- ZrMnGe (Pnma, #62): r2SCAN + SOC Zr orbital moment for magnetization along the a axis -0.005 μ_B
- SrMnHfN3 (P21/m, #11): r2SCAN + SOC Mn orbital moment for magnetization along [1 0 −0.30] -0.011 μ_B
- Mn2CoGe (Imm2, #44): r2SCAN + SOC Co orbital moment for magnetization along the a axis 0.061 μ_B, orbital moment μ_L of Co for b-axis magnetisation 0.056 μ_B
- Cr2Rh3Pt3 (Pmmm): r2SCAN + SOC orbital moment μ_L of Cr for b-axis magnetisation 0.032 μ_B, Cr orbital moment for magnetization along the a axis 0.038 μ_B
- Fe2IrPt (I4/mmm): r2SCAN + SOC orbital magnetic moment of iron with spins along c 0.073 μ_B
- NbFeRhIr (I-4m2, #119): r2SCAN + SOC orbital magnetic moment of iron with spins along c 0.064 μ_B, Fe orbital moment for magnetization along the a axis 0.054 μ_B
- rock-salt VN (Fm-3m): r2SCAN + SOC orbital magnetic moment of vanadium with spins along c -0.014 μ_B, V orbital moment for magnetization along the a axis -0.023 μ_B
- Ba3BiFe2O8 (P-3m1, #164): r2SCAN + SOC orbital magnetic moment of bismuth with spins along c 0.009 μ_B, Bi orbital moment for magnetization along the a axis 0.009 μ_B
- Zr5Fe4Co (P4/mmm): r2SCAN + SOC orbital moment μ_L of Co for b-axis magnetisation 0.050 μ_B, orbital magnetic moment of cobalt with spins along c 0.048 μ_B
- Ti5CoAs2 (I4/mcm): r2SCAN + SOC Co orbital moment for magnetization along the a axis 0.026 μ_B
- FeRhSn4 (I422): r2SCAN + SOC orbital magnetic moment of iron with spins along c 0.068 μ_B, orbital magnetic moment of rhodium with spins along c 0.011 μ_B
- LiMgPdSn-type MnFeCoGe: r2SCAN + SOC Mn orbital moment for magnetization along the a axis 0.014 μ_B, Fe orbital moment for magnetization along the a axis -0.026 μ_B, Co orbital moment for magnetization along the a axis 0.020 μ_B
- Na2CrTi2S6 (C2/m, #12): r2SCAN + SOC Cr orbital moment for magnetization along [1 0 −0.97] -0.020 μ_B, Ti orbital moment for magnetization along [1 0 −0.97] -0.005 μ_B, orbital moment μ_L of Cr for b-axis magnetisation -0.017 μ_B, orbital moment μ_L of Ti for b-axis magnetisation -0.008 μ_B
- Sc2CoCuSn2 (P3m1, #156): r2SCAN + SOC Co orbital moment for magnetization along the a axis 0.082 μ_B
- CoNiZnSn (F-43m, #216): r2SCAN + SOC Co orbital moment for magnetization along the a axis 0.058 μ_B, Ni orbital moment for magnetization along the a axis 0.014 μ_B
- CrCo2Zn (P4/mmm, #123): r2SCAN + SOC orbital magnetic moment of cobalt with spins along c 0.059 μ_B, Co orbital magnetic moment (spin quantization axis along [1 −1 0]) 0.053 μ_B
- Rb2MnBrCl5 (I4mm, #107): r2SCAN + SOC orbital magnetic moment of manganese with spins along c -0.002 μ_B, orbital magnetic moment of bromine with spins along c -0.002 μ_B
- ScFeCoB2 (I-4m2): r2SCAN + SOC orbital magnetic moment of scandium with spins along c 0.002 μ_B, orbital magnetic moment of cobalt with spins along c 0.021 μ_B, Sc orbital moment for magnetization along the a axis -0.003 μ_B, Fe orbital moment for magnetization along the a axis 0.037 μ_B, Co orbital moment for magnetization along the a axis 0.036 μ_B
- Mn6FePt (P4/mmm, #123): r2SCAN + SOC orbital magnetic moment of platinum with spins along c 0.021 μ_B
- ZnSnVF6 (P-31c, #163): r2SCAN + SOC orbital magnetic moment of vanadium with spins along c -0.028 μ_B, V orbital magnetic moment (spin quantization axis along [1 −1 0]) -0.027 μ_B
- SrCa2RhO5 (Immm, #71): r2SCAN + SOC orbital moment μ_L of Rh for b-axis magnetisation 0.044 μ_B, orbital magnetic moment of rhodium with spins along c 0.042 μ_B
- CrNiAs (P-62m, #189): r2SCAN + SOC orbital magnetic moment of nickel with spins along c 0.012 μ_B
- Ni2PdCu3 (R-3m): r2SCAN + SOC orbital magnetic moment of palladium with spins along c 0.006 μ_B, Pd orbital moment for magnetization along the a axis 0.003 μ_B
- Hf2FeCu (Fm-3m, #225): r2SCAN + SOC Hf orbital moment for magnetization along the a axis -0.028 μ_B, Fe orbital moment for magnetization along the a axis 0.026 μ_B, Cu orbital moment for magnetization along the a axis 0.007 μ_B